Q: What does DFT-r2SCAN give for NaZnN in Pmn2_1, orthorhombic?
A: The unit cell volume (6 atoms) is 84.42 Å³ and the volume per atom is 14.07 Å³.

Task: estimate the DFT-HSE06 result for Ga5P3Sb2 in Imm2.
Answer: unit cell volume 469.6 Å³ and number of formula units Z 2

Task: estimate the r2SCAN+U result for CdNi2O4 in I4_1/amd, tetragonal.
Answer: unit cell volume (28 atoms) 307.4 Å³

Task: estimate the r2SCAN+rVV10 result for C3H5ClN4O4 in P2_1/c, monoclinic.
Answer: unit cell volume (68 atoms) 704.5 Å³